DFT results

DFT (r2SCAN) gives NdGa2Al2 (I4/mmm) an incompressibility of 82 GPa.
DFT (r2SCAN) predicts that Ti4VN4 (I4/m) has an incompressibility of 226 GPa.
PET-OMat-S+D3(BJ) (machine-learned potential) predicts that AuAsS4 (P-1) has an incompressibility of 18 GPa.
DFT (r2SCAN) predicts that VMo15 (Cmmm) has an incompressibility of 269 GPa.
r2SCANh gives langasite-type Ca3Ga3TaSi2O14 an incompressibility of 115 GPa.
DFT (r2SCAN) predicts that Sc2TiRh5B2 (P4/mbm) has an incompressibility of 215 GPa.
DFT (r2SCAN) predicts that MgPd2In3 (Cmcm) has an incompressibility of 72 GPa.
DFT (r2SCAN) predicts that Mn2Fe3Ni3 (R-3m) has an incompressibility of 163 GPa.
r2SCAN+rVV10 predicts that Bi3AsTe2 (C2/c) has an incompressibility of 50 GPa.
DFT (r2SCAN) predicts that Cu4In3AlSe8 (P1) has an incompressibility of 64 GPa.
GFN1-xTB (tight binding) predicts that In4BP5 (I-4m2) has an incompressibility of 78 GPa.
DFT (r2SCAN) predicts that CuAsSe (P-3m1) has an incompressibility of 71 GPa.